Calculated properties

[DFT-r2SCAN] Rh2Al9 (space group P21/c): Rh 4d projected DOS at the Fermi level (states/eV per Rh atom) = 0.14, Al 3p projected DOS at the Fermi level (states/eV per Al atom) = 0.16
[DFT-r2SCAN] Ni2Cu (space group I4/mmm): Ni 3d projected DOS at the Fermi level (states/eV per Ni atom) = 0.81, Cu 3d projected DOS at the Fermi level (states/eV per Cu atom) = 0.15
[DFT-r2SCAN] cubic MgPdPtY (space group F-43m): Y 4d projected DOS at the Fermi level (states/eV per Y atom) = 0.82, Pd 4d projected DOS at the Fermi level (states/eV per Pd atom) = 0.15, Pt 5d projected DOS at the Fermi level (states/eV per Pt atom) = 0.24
[DFT-r2SCAN] orthorhombic ordered PdGe0.5Si0.5 (space group Pmn2_1): Pd 4d projected DOS at the Fermi level (states/eV per Pd atom) = 0.16, Ge 4s projected DOS at the Fermi level (states/eV per Ge atom) = 0.072, Ge 4p projected DOS at the Fermi level (states/eV per Ge atom) = 0.26, Si 3p projected DOS at the Fermi level (states/eV per Si atom) = 0.22
[DFT-r2SCAN] monoclinic Mn3RuSc2 (space group C2/m): Sc 3d projected DOS at the Fermi level (states/eV per Sc atom) = 0.68, Mn 3d projected DOS at the Fermi level (states/eV per Mn atom) = 0.49, Ru 4d projected DOS at the Fermi level (states/eV per Ru atom) = 0.33
[DFT-r2SCAN] hexagonal CuHoPb (space group P6_3/mmc): Ho 5d projected DOS at the Fermi level (states/eV per Ho atom) = 0.58, Cu 3d projected DOS at the Fermi level (states/eV per Cu atom) = 0.082, Pb 6s projected DOS at the Fermi level (states/eV per Pb atom) = 0.009, Pb 6p projected DOS at the Fermi level (states/eV per Pb atom) = 0.15
[DFT-r2SCAN] orthorhombic AgLaSn (space group Pnma): La 5d projected DOS at the Fermi level (states/eV per La atom) = 0.53, La 4f projected DOS at the Fermi level (states/eV per La atom) = 0.036, Ag 4d projected DOS at the Fermi level (states/eV per Ag atom) = 0.032, Sn 5s projected DOS at the Fermi level (states/eV per Sn atom) = 0.005, Sn 5p projected DOS at the Fermi level (states/eV per Sn atom) = 0.14
[DFT-r2SCAN] TaPt2Zn (space group P4/mmm): Ta 5d projected DOS at the Fermi level (states/eV per Ta atom) = 0.66, Pt 5d projected DOS at the Fermi level (states/eV per Pt atom) = 0.20, Zn 3d projected DOS at the Fermi level (states/eV per Zn atom) = 0.006